First-principles data

With DFT-PBE, we obtain for Ba(BF4)F [Pmn2_1] a net moment of 0.00 μB/formula unit.
Calculations on CuCl [P63] with DFT (r2SCAN) yield a net moment of 0.00 μB/formula unit.